Calculated properties

PtAuAl2 in P4mm by DFT-r2SCAN → R at λ = 450 nm 46 %, R at λ = 550 nm 48 %, R at λ = 633 nm 58 %, R at λ = 650 nm 57 %
Ni3P in I-4, temperature: 300 K by DFT-r2SCAN → cubic anharmonicity of the forces at classical thermal amplitudes as a percentage of the harmonic term 20, percent 4-phonon contribution to τ⁻¹ of heat-carrying phonons 6, off-diagonal contribution to lattice thermal conductivity in percent 12
ordered Cd0.5Zn0.5Se in Pmn21, F(Se), 2a site, fractional coordinates 0, 0.1, 0.61, growth limit where the defect forms most readily by r2SCAN+rVV10 with HSE06 band edges → formation energy ΔE_f with the Fermi level at the center of the bandgap 0.71 eV
Rb3BiV2O8 in P-3m1 by DFT-r2SCAN → V/N 17.9 Å^3/atom
HfIr6Zn5 in Cmmm by DFT-r2SCAN → Hf 5d projected DOS at the Fermi level (states/eV per Hf atom) 0.23, Ir 5d projected DOS at the Fermi level (states/eV per Ir atom) 0.47, Zn 3d projected DOS at the Fermi level (states/eV per Zn atom) 0.024
CsUO3Br in P21/m by DFT-PBEsol → V/N 23.6 Å^3/atom
VAs2O4 in P42/mbc by r2SCAN+U → calculated lowest direct bandgap 1.12 eV
ZrCr6P4 in P-6m2 by DFT-r2SCAN → G-modulus 107 GPa, Young's modulus 252 GPa, Poisson's ratio 0.18, density ρ 5.95 g/cm³, bulk modulus (K) 131 GPa, Ranganathan–Ostoja-Starzewski anisotropy index 0.14
Cd24Zn7CoO32 in Cm by DFT-r2SCAN → K_0 117 GPa
TaW in Cm by DFT-r2SCAN → mean atoms-in-molecules (AIM) charge on Ta 0.53 e, mean atoms-in-molecules (AIM) charge on W -0.53 e
CdInAlSe4 in I-4 by RS-DDH → calculated E_g^dir 2.508 eV
BeHg3S2Se2 in Fmm2, ε_biax = +2% in the (001) plane by r2SCANh → V/N 24.2 Å^3/atom
C10H10ClNO in P21 by r2SCAN+rVV10 → electron density-of-states effective mass 6.2 m_0, effective density of states in the conduction band at room temperature 3.9e+20 cm⁻³, energy separation to the next conduction band 0.00 eV, hole effective mass m_h* 3.0 m_0, m_dh* 3.7 m_0, effective density of states in the valence band at room temperature 1.8e+20 cm⁻³
Sc2HfIr2 in P-3m1 by DFT-PBEsol → V/N 19.3 Å^3/atom
zincblende Ge0.5Si0.5, Ir(Ge), growth conditions most conducive to defect formation by r2SCAN with HSE06 band edges → formation energy at the VBM for charge state +1 1.65 eV, formation energy at the VBM for charge state 0 1.92 eV, formation energy at the VBM for charge state -2 3.83 eV, formation energy at the VBM for charge state -3 5.26 eV
TaMoGaC in P-3m1 by DFT-r2SCAN → V/N 13.7 Å^3/atom
ScTa3O9 in P21/m by DFT-HSE06 → calculated band gap 4.94 eV
Hf8Si in I4/mmm by DFT-PBEsol (remark: without LO-TO splitting) → highest phonon wavenumber at q = 0 (without LO–TO splitting) 241 cm-1
TlScSe2 in R-3m by r2SCAN+rVV10 → main component V_zz of the EFG tensor at Se 2.76 ×10²¹ V/m², Se-site field-gradient asymmetry parameter 0.00
Bi2OS2 in P21/c by DFT-PBEsol → formation enthalpy -0.67 eV per atom
orthorhombic BaTiO3(100) covered by MgF2(100), coincidence cell 2 by r2SCAN+rVV10 → interfacial work of separation 0.652 J/m2, shortest interatomic distance across the interface 1.97 Å, interfacial dipole energy 0.656 eV
BaCd2 in Imma, (110) slab, 11.0-Å-thick slab by DFT-HSE06 (remark: doubtful: it includes the strain energy of another functional's geometry) → surface energy 0.57 J/m2
Sc2ZrAlC in P4/mmm by DFT-HSE06 → N(E) within ~0.4 eV of E_F 0.322 states/eV per atom
Ge5S2SeTe2 in R-3m by DFT-r2SCAN (remark: doubtful: the gap is so narrow that the bands may be inverted) → m_h* (harmonic average over directions) 0.022 m_0